Computed values

When AlAc3S6 (space group Cmc21) is calculated with HSE06, the bulk modulus in HSE06 is 57 GPa, the shear modulus in HSE06 is 22 GPa and the Young's modulus in HSE06 is 59 GPa.